Calculated properties

With GGA-PBE, we obtain for vanadium (space group Im-3m) a bulk modulus of 184 GPa. In experiments on it, the bulk modulus is 161.9 GPa (isothermal).

With r2SCAN meta-GGA, we obtain for Gd2RhTl8 (space group P4/mmm) a bulk modulus of 59 GPa.